Simulation summary

Formula & Method & Remark & Result \\
\hline
amorphous Si:H (74 at.% Si and 26 at.% H, 2.096 g/cm3) & r²SCAN+rVV10 & a learned potential made the glass & isochoric specific heat capacity from harmonic phonons at 500 K 0.973 kJ/(kg K); isochoric specific heat capacity from harmonic phonons at 600 K 1.01 kJ/(kg K) \\
amorphous SiCN:H (13 at.% Si, 63 at.% C, 6 at.% N and 18 at.% H, 2.643 g/cm3) & r²SCAN+rVV10 & a learned potential made the glass; the glass is under strong stress & isochoric specific heat capacity from harmonic phonons at 500 K 1.23 kJ/(kg K); isochoric specific heat capacity from harmonic phonons at 600 K 1.38 kJ/(kg K) \\
FeCoP glass (atomic ratio Fe:Co:P = 66:23:11) & DFT (r2SCAN) & a learned potential made the glass; some cells are partly ordered & isochoric specific heat capacity from harmonic phonons at 500 K 0.448 kJ/(kg K); isochoric specific heat capacity from harmonic phonons at 600 K 0.452 kJ/(kg K) \\
amorphous Si45C23H21N11 at 2.408 g/cm³ & r²SCAN+rVV10 & a learned potential made the glass & isochoric specific heat capacity from harmonic phonons at 500 K 1.09 kJ/(kg K); isochoric specific heat capacity from harmonic phonons at 600 K 1.16 kJ/(kg K) \\
amorphous SiCN:H (22 at.% Si, 18 at.% C, 21 at.% N and 39 at.% H, 2.007 g/cm3) & r²SCAN+rVV10 & a learned potential made the glass & isochoric specific heat capacity from harmonic phonons at 500 K 1.33 kJ/(kg K); isochoric specific heat capacity from harmonic phonons at 600 K 1.46 kJ/(kg K) \\
amorphous SiC:H (14 at.% Si, 58 at.% C and 28 at.% H, 1.901 g/cm3) & r²SCAN+rVV10 & a learned potential made the glass & isochoric specific heat capacity from harmonic phonons at 100 K 0.231 kJ/(kg K); isochoric specific heat capacity from harmonic phonons at 150 K 0.406 kJ/(kg K); isochoric specific heat capacity from harmonic phonons at 200 K 0.578 kJ/(kg K); isochoric specific heat capacity from harmonic phonons at 250 K 0.741 kJ/(kg K); isochoric specific heat capacity from harmonic phonons at room temperature 0.892 kJ/(kg K); isochoric specific heat capacity from harmonic phonons at 400 K 1.15 kJ/(kg K) \\
amorphous GeSiAsTe (atomic ratio Ge:Si:As:Te = 36:17:16:31) & r²SCAN+rVV10 & a learned potential made the glass & isochoric specific heat capacity from harmonic phonons at 500 K 0.295 kJ/(kg K); isochoric specific heat capacity from harmonic phonons at 600 K 0.297 kJ/(kg K) \\
amorphous ZrCuMoN (atomic ratio Zr:Cu:Mo:N = 31:27:26:16) & DFT (r2SCAN) & a learned potential made the glass & isochoric specific heat capacity from harmonic phonons at 500 K 0.330 kJ/(kg K); isochoric specific heat capacity from harmonic phonons at 600 K 0.334 kJ/(kg K) \\